Computed values

r2SCAN and r2SCAN+rVV10 run on monoclinic In2AlAsSe3 (Cm, monoclinic) (remark: signs depend on the cell's orientation) finished: lattice-mediated part of the Pockels coefficient r42 = -1.51 pm/V, lattice-mediated part of the Pockels coefficient r23 = -0.14 pm/V, lattice-mediated part of the Pockels coefficient r11 = 0.23 pm/V, lattice-mediated part of the Pockels coefficient r31 = -0.38 pm/V, lattice-mediated part of the Pockels coefficient r51 = 0.02 pm/V, lattice-mediated part of the Pockels coefficient r53 = 0.03 pm/V
r²SCAN run on orthorhombic Ba2RuO3 (Immm, orthorhombic) finished: pressure coefficient of the band gap dE_g/dP = -14.0 meV/GPa, calculated band gap volume deformation potential = 1.35 eV, calculated change in the smallest direct energy gap per unit volumetric strain = 4.37 eV, d ln M/d ln V = 1.05, bulk modulus −V(∂P/∂V) = 96.1 GPa
r2SCAN+rVV10 run on monoclinic KScH2As2O8 (C2/c, monoclinic) finished: modulus of rigidity = 27 GPa, elastic modulus = 69 GPa
r²SCAN run on orthorhombic Zr3Co2Sn3 (Cmcm, orthorhombic) finished: volume = 19.3 Å3/atom
SevenNet-l3i5 (machine-learned potential) run on SrZrP2O8 (P-3) finished: lowest zone-centre optic mode frequency (negative when imaginary) = -56.60 cm^-1
r²SCAN run on rhombohedral Yb3Ag2Al7 (R-3m, rhombohedral) finished: calculated band-gap energy = 0.00 eV
r²SCAN run on hexagonal Sc6Bi2As (P-62m, hexagonal) finished: V_zz at the Bi nucleus = -0.60 ×10²¹ V/m², electric field gradient asymmetry η at the bismuth nucleus = 0.32, Bi NQCC (absolute value) = 6.07 MHz, highest Bi NQR frequency = 1.00 MHz, V_zz at the As nucleus = -7.50 ×10²¹ V/m², electric field gradient asymmetry η at the arsenic nucleus = 0.02
HSE run on Cs4Pr3BiS8 (R-3m) (remark: 4f levels left out) finished: bandgap calculated with spin–orbit coupling (SOC) = 2.88 eV